Calculated properties

HSE06 hybrid DFT gives CuBe2AlTe4 (space group Pmn21) a calculated smallest direct band-gap energy E<sub>g</sub>,dir of 2.54 eV.

r2SCAN+rVV10 predicts that tetragonal Hf<sub>5</sub>Te<sub>4</sub> (space group I4/m) has a bulk modulus of 87 GPa.

r2SCAN meta-GGA predicts that orthorhombic ScGe<sub>3</sub> (space group Cmcm) has a bulk modulus of 86 GPa.

r2SCAN meta-GGA predicts that paraelectric BaAl<sub>2</sub>O<sub>4</sub>(0001) (BaO-terminated, with Al beneath, from the bulk band edges) has a surface electron affinity of 0.83 eV.

PET-OMat-S (machine-learned potential) predicts that orthorhombic ordered Zn<sub>0.75</sub>Hg<sub>0.25</sub>S<sub>0.75</sub>Te<sub>0.125</sub>Se<sub>0.125</sub> (space group Imm2) (-1.6% (001) biaxial strain) has an average volume per atom of 23.0 Å3/atom.

r2SCAN + spin-orbit coupling predicts that orthorhombic Rb<sub>2</sub>As<sub>3</sub> (space group Fmmm) (remark: The undoped crystal's own electrons and holes change the coefficient by 10 μV/K or more up to 10¹⁸ per cm³ at 600 K and up to 10¹⁹ at 900 K, and the second set's often at heavier doping and lower temperature too. Those values hang on the gap, and on giving electrons and holes the same relaxation time. r2SCAN usually makes a gap too narrow. HSE06 gives these bands a gap of 0.93 eV) has a conductivity-to-relaxation-time ratio (undoped, a direction, 600 K) of 0.0088 ×10¹⁸ per Ω m s, a conductivity-to-relaxation-time ratio (undoped, a direction, 900 K) of 0.14 ×10¹⁸ per Ω m s, an intrinsic electrical conductivity in the b direction divided by the relaxation time at 600 K of 0.011 ×10¹⁸ per Ω m s, an intrinsic electrical conductivity in the b direction divided by the relaxation time at 900 K of 0.18 ×10¹⁸ per Ω m s, a σ<sub>cc</sub>/τ at zero doping and T = 600 K of 0.0076 ×10¹⁸ per Ω m s and a σ<sub>cc</sub>/τ at zero doping and T = 900 K of 0.095 ×10¹⁸ per Ω m s.

r2SCAN meta-GGA predicts that monoclinic SrGa<sub>2</sub>TiO<sub>6</sub> (space group C2/c) has an energy separation between the two highest valence bands of 0.00 eV.

r2SCAN meta-GGA gives trigonal ordered Hf<sub>0.5</sub>Ti<sub>1.5</sub>BiAs (space group P3m1) a real part of the dielectric function at 633 nm of 7.2 and an ε″(633 nm) of 17.